## Cs$_2$Zn$_3$AcF$_{12}$ [R$\bar{3}$m]
r2SCAN meta-GGA results
heat of formation: -2.99 eV atom⁻¹

## WFeCo [Imma]
r2SCAN meta-GGA results
heat of formation: 0.11 eV atom⁻¹

## Y$_2$Zn$_2$Sn [P4/mbm]
r2SCAN meta-GGA results
heat of formation: -0.59 eV atom⁻¹

## PdNiCuIn [Pmmm]
r2SCAN meta-GGA results
heat of formation: -0.22 eV atom⁻¹

## Ti$_2$Zn$_3$Si [Pmc2$_1$]
r2SCAN meta-GGA results
heat of formation: -0.37 eV atom⁻¹

## Sc$_5$RhZn$_4$ [P4/mmm]
r2SCAN meta-GGA results
heat of formation: -0.54 eV atom⁻¹

## Sc$_4$RhAu$_2$Ga [R$\bar{3}$m]
MACE-MPA-0 (machine-learned potential) results
heat of formation: -0.79 eV atom⁻¹

## Cs$_{16}$Ag$_8$YSc$_7$Br$_{48}$ [Fm$\bar{3}$m]
HSEsol results
heat of formation: -1.71 eV atom⁻¹